Calculated properties

Formula & Symmetry & Functional & Result \\
\hline
magnesium vanadium hydride (MgV$_{2}$H$_{6}$) & I4/mmm & HSE06 & cell volume 128.7 Å³; number of atoms in the cell 18 \\
gadolinium nickel oxide (Gd$_{2}$Ni$_{2}$O$_{7}$) & Fd-3m & r2SCAN & cell volume 972.4 Å³; number of formula units Z 8 \\
β-gallium sesquiselenide & - & r2SCAN & cell volume 503.6 Å³; number of atoms in the cell 20 \\
Cd$_{6}$S$_{3}$SeTe$_{2}$ & Cm & PET-MAD-S 1.6 (machine-learned potential) & cell volume (Z = 2) 695.3 Å³ \\
KNaPuBr6 & P-31c & r²SCAN+U & cell volume 667.4 Å³; number of formula units Z 2 \\
zinc manganese chloride (ZnMn$_{2}$Cl$_{6}$) & Pnnm & r²SCAN+U+rVV10 & cell volume (Z = 2) 386.8 Å³ \\
MoNSeO$_{7}$ & P-1 & r²SCAN+rVV10 & cell volume 282.0 Å³; number of atoms in the cell 20; volume per atom 14.10 Å³ \\
ordered Sn$_{0.5}$Si$_{0.5}$O$_{2}$ & I4$_{1}$/amd & MACE-MPA-0+D3(BJ) (machine-learned potential) & cell volume 259.1 Å³; number of atoms in the cell 24 \\
Ta11TcGe24 & Pmmm & r2SCAN & cell volume (36 atoms) 574.2 Å³ \\
Ga$_{4}$N$_{2}$PAs & P-42m & PBEsol & cell volume (Z = 1) 127.0 Å³; volume per atom 15.88 Å³ \\
AuBiAsI & R3m & SevenNet-0+D3(BJ) (machine-learned potential) & cell volume (hexagonal axes, Z = 3) 400.4 Å³ \\
Ba2BiSb2 & Immm & r2SCAN & cell volume (Z = 2) 373.1 Å³; volume per atom 37.31 Å³ \\
BaBrI & P-62m & HSE06 & cell volume 339.0 Å³; number of formula units Z 3; volume per atom 37.67 Å³ \\
intermetallic CaMn$_{2}$Sn$_{2}$ & I4/mmm & r2SCAN & cell volume (Z = 2) 237.3 Å³ \\
La3OsO8 & P-1 & r2SCAN & cell volume 335.3 Å³; number of atoms in the cell 24 \\
vanadium tungsten carbide (V$_{2}$WC$_{3}$) & I4/mmm & PBE & cell volume (12 atoms) 115.4 Å³ \\